Simulation summary

Cr(SO4)2 (space group C2/m, no. 12) by r2SCAN+U+rVV10 => volume of the unit cell 271.5 Å³, number of atoms in the cell 22, volume per atom 12.34 Å³
NaIrS2 (space group P-3m1) by mBEEF => cell volume 70.15 Å³, number of atoms in the cell 4, volume per atom 17.54 Å³
BaGd2Te3 (space group C2/m, no. 12) by HSE06 => unit cell volume (Z = 2) 403.8 Å³
MgZnO2 (space group Cm, no. 8) by r²SCAN => cell volume 378.3 Å³, number of formula units Z 8, volume per atom 11.82 Å³
LaV2BiO6 (space group R32, no. 155) by PBEsol => unit-cell volume (hexagonal axes) 349.5 Å³, number of formula units Z 3
thallous bromide (TlBr) (space group F-43m, no. 216) by CHGNet 0.3.0 (machine-learned potential) => cell volume (Z = 4) 428.6 Å³
CaSn (space group Cmcm) by LDA => unit cell volume 225.1 Å³, number of atoms in the cell 8, volume per atom 28.13 Å³
In3Al2AsSb4 (space group R3m) by BEEF-vdW => conventional cell volume (hexagonal axes) 992.7 Å³, number of formula units Z 3, volume per atom 33.09 Å³
Cs2Mo3O10 (space group C2/c) by r²SCAN => unit cell volume 1171 Å³, number of atoms in the cell 60
NbPdSi (space group P-62m, no. 189) by r²SCAN => volume of the conventional unit cell (9 atoms) 136.0 Å³, volume per atom 15.11 Å³
Ag2HfTeO6 (space group P-31c, no. 163) by r²SCAN => unit cell volume (20 atoms) 276.6 Å³
Sc2InS (space group R-3m, no. 166) by AM05 => unit-cell volume (hexagonal axes) 243.5 Å³, number of atoms in the cell 12
lead metastannate (PbSnO3) (space group I4/m, no. 87) by MACE-MPA-0 (machine-learned potential) => unit-cell volume (Z = 8) 711.9 Å³
CrFe3As3 (space group P63/mmc) by r2SCAN+rVV10 => volume of the unit cell (Z = 2) 211.4 Å³
Rb3CdH5 (space group I4/mcm) by r²SCAN => volume of the unit cell 769.0 Å³, number of formula units Z 4, volume per atom 21.36 Å³
Er5Zr3N8 (space group R-3m, no. 166) by r²SCAN => unit-cell volume (hexagonal axes) 628.3 Å³, number of atoms in the cell 48
K2AuAlI6 (space group P4/mmm, no. 123) by PET-OMAD-S (machine-learned potential) => cell volume 366.2 Å³, number of atoms in the cell 10
trigonal zirconium(IV) molybdate (space group P-31c, no. 163) by r2SCAN+rVV10 => unit cell volume (66 atoms) 1010 Å³
TaWCo6 (space group P4/mmm) by vdW-DF-cx => conventional cell volume (Z = 1) 91.20 Å³, volume per atom 11.40 Å³
HfAuIn (space group F-43m) by r²SCAN => unit cell volume 265.8 Å³, number of formula units Z 4
Al2B2AsP3 (space group Pm, no. 6) by r²SCAN => unit cell volume (8 atoms) 130.8 Å³
IrRhIn2 (space group Fm-3m, no. 225) by PBEsol+SOC => volume of the conventional unit cell (Z = 4) 263.0 Å³
La3Sb2Te3 (space group P63/mcm) by PBE => unit cell volume 519.4 Å³, number of formula units Z 2, volume per atom 32.46 Å³
TaMoRhPt (space group Pmmm, no. 47) by PET-OMAD-S (machine-learned potential) => volume of the conventional unit cell 60.12 Å³, number of atoms in the cell 4